Simulation summary

- cubic V3Cr (#225): AM05 volume 12.4 Å³/atom